First-principles data

formula, symmetry, method, remark, result
Li2RaSnS4, "I-42m, No. 121", DFT-r2SCAN, -, net moment per formula unit 0.00 μB
Lu5PtTe4, "I4/m, No. 87", r²SCAN+rVV10, -, magnetic moment per formula unit 0.00 μB
In4GeSe4, Pa-3, r²SCAN+rVV10, -, magnetic moment per formula unit 0.00 μB
CuMnO2, "P4/mmm, No. 123", PW91, -, magnetic moment per formula unit 0.00 μB
GaP3N6, Fdd2, DFT-r2SCAN, -, magnetic moment 0.00 μB per formula unit
Ru6B8P, Cm, DFT-r2SCAN, -, net moment per formula unit 0.00 μB
Mn6Rh6Ga3Ge, R-3m, DFT-r2SCAN, the magnetic order is undecided, magnetic moment 1.87 μB per formula unit
MgAuScSiS4, C2/m, r²SCAN+rVV10, -, net magnetic moment 0.00 μB per formula unit